At the PET-OMat-S (machine-learned potential) level, rhombohedral CuNiSeTe (R3m, rhombohedral) shows a unit cell volume (hexagonal axes, Z = 3) of 214.2 Å³ and a volume per atom of 17.85 Å³.